First-principles data

compound	space group	system	functional	remark	result
HgIn4As4Se	R3m	C on As's site, site 3a at 0 0 0.25	r²SCAN+rVV10 with HSE06 band edges	-	transition level above valence band (0/-1) 0.03 eV; transition level below conduction band (0/-1) 0.27 eV
Y2Sc2Rh	No. 15	-	DFT-r2SCAN	-	electrons outside the atoms per formula unit 0.36
Y3Ni2Rh2Si4	No. 71	-	DFT-r2SCAN	-	bulk modulus 138 GPa
Ba3AlHO4	No. 62	-	DFT-r2SCAN	-	rms displacement along one axis at 298 K (Ba) 0.090 Å; rms displacement along one axis at 298 K (Al) 0.075 Å; rms displacement along one axis at 298 K (O) 0.108 Å; rms displacement along one axis at 298 K (H) 0.173 Å
Y4RuPd3	No. 123	-	DFT-r2SCAN	-	colour CIELAB (L*) 77; colour CIELAB (a*) 0.00; colour CIELAB (b*) 12; colour CIELAB (C*) 12
In2VF6	No. 14	-	r²SCAN+U	-	magnetic moment 0.00 μB per atom
Co2TaTe3	No. 11	-	r²SCAN+rVV10	-	mean Bader basin volume (Co) 12.8 Å³; mean Bader basin volume (Ta) 14.7 Å³; mean Bader basin volume (Te) 32.4 Å³
NaLa5S8	No. 82	face: (0 0 1)	r²SCAN+rVV10	-	share of the equilibrium shape on {001} 4 %
cupric tungstate (CuWO4)	No. 2	at T = 300 K	DFT-r2SCAN	-	lattice thermal conductivity 6.1 W/(m K); isotopically pure lattice thermal conductivity 6.2 W/(m K); lattice thermal conductivity in 100 nm grains 4.0 W/(m K); lattice thermal diffusivity 2.4 mm²/s; isochoric heat capacity 2.53 MJ/(m³ K); heat capacity weighted anharmonic linewidth percent of frequency 2.0
K2IF5	No. 2	-	DFT-HSE06	-	calculated band gap 4.52 eV
Sc4Zr2C3S3	No. 15	-	DFT-r2SCAN	-	nearest neighbours (Zr–C) 2.29 Å; nearest neighbours (Sc–C) 2.35 Å; nearest neighbours (Sc–S) 2.64 Å
K2TlCuCl6	No. 87	-	DFT-HSE06	-	calculated band gap 0.00 eV
ZrSn2O6	No. 162	-	DFT-r2SCAN	-	volume 12.2 Å³ per atom
C2H4AlCl4Cu	No. 33	-	r²SCAN+rVV10 shifted to the HSE06 gap	-	refractive index at 589 nm (along a) 1.71; refractive index at 589 nm (along b) 1.73; refractive index at 589 nm (along c) 1.67
DyOsB4	No. 55	-	DFT-r2SCAN	-	nearest neighbours (B–B) 1.71 Å; nearest neighbours (Os–B) 2.25 Å; nearest neighbours (Dy–B) 2.64 Å
Ti5Zn4Ga	No. 123	-	DFT-r2SCAN	-	shear modulus 70.1 GPa; Young's modulus 175 GPa; Poisson ratio 0.25; density 6.15 g/cm³; hydrostatic bulk modulus 117 GPa; universal anisotropy index 1.0
Bi2AlCrO6	No. 146	-	r²SCAN+U	-	rms displacement at 298 K (O, c) 0.078 Å; rms displacement at 298 K (O, perpendicular to c) 0.079 Å
AgMgCo2F8	No. 38	-	r²SCAN+U	-	mean Bader charge (Ag) 1.22 e; mean Bader charge (Mg) 1.80 e; mean Bader charge (Co) 1.62 e; mean Bader charge (F) -0.78 e
YZr4N4	No. 87	-	DFT-r2SCAN	-	superconducting temperature at other mu star (0.10) 6.2 K; superconducting temperature at other mu star (0.16) 2.3 K
KSb2F7	P21/c	-	r²SCAN+rVV10	-	bulk modulus 28 GPa
Tl3NbSe4	No. 217	-	r²SCAN and r²SCAN+rVV10	signs depend on the cell's orientation	Pockels coefficient (r41) -1.21 pm/V
AlICl2	No. 12	-	r²SCAN+rVV10	-	density 2.79 g/cm³; energy above competing phases 59 meV/atom; cohesive energy 3.38 eV/atom
Ti2CoRh	No. 123	-	DFT-r2SCAN	-	mean interband ε2 from 800 to 2500 nm 38
SnPO4	C2/m	-	DFT-r2SCAN	-	electrons per atom (filled shells, Sn 5s) 1.3; band centre from the valence band top (filled shells, Sn 5s) -4.36 eV; electrons per atom (filled shells, Sn 5p) 0.8; band centre from the valence band top (filled shells, Sn 5p) -5.26 eV; electrons per atom (filled shells, P 3p) 1.1; band centre from the valence band top (filled shells, P 3p) -5.63 eV